Simulation summary

Q: What does DFT-PBEsol give for monoclinic Y$_3$Sc$_3$AsSe$_5$ (Cm)?
A: The conventional cell volume (24 atoms) is 516.0 Å³.

Task: estimate the DFT-PBEsol result for tetragonal Ca$_3$Ag$_2$Sn (P4/mmm).
Answer: conventional cell volume (6 atoms) 150.3 Å³